Calculated properties

cubic Mg2Pr (#227) was studied in DFT (r2SCAN), where its volume of the conventional unit cell (Z = 8) equals 659.0 Å³ and its volume per atom equals 27.46 Å³.

Mn2Al3 (P-1) was studied in DFT (r2SCAN), where its volume of the conventional unit cell (10 atoms) equals 141.4 Å³.

Within r2SCAN+rVV10, CsThAgPo3 (Cmcm) is found to have a volume of the conventional unit cell of 932.4 Å³ and a number of atoms in the cell of 24.

Within PET-MAD-S 1.6 (machine-learned potential), MgBe2N2 (P-3m1) is found to have a volume of the conventional unit cell (5 atoms) of 37.81 Å³ and a volume per atom of 7.563 Å³.

L12-ordered PtFe3 was studied in DFT (r2SCAN), where its volume of the conventional unit cell equals 52.44 Å³ and its number of formula units Z equals 1.

Within DFT (PBEsol), La4Sc (I4/mmm) is found to have a volume of the conventional unit cell (10 atoms) of 316.8 Å³ and a volume per atom of 31.68 Å³.

Within DFT (r2SCAN), monoclinic InGa4 (#12) is found to have a volume of the conventional unit cell of 211.5 Å³ and a number of formula units Z of 2.

monoclinic Ta2Cs2Te3S3 (#5) was studied in r2SCAN+rVV10, where its volume of the conventional unit cell (40 atoms) equals 1293 Å³ and its volume per atom equals 32.33 Å³.